Crystal, Functional, Remark, −ΔE_rxn with solid Ni [eV per Ni atom]
WC-type hafnium nitride, r2SCAN, the crystal is unstable, 1.70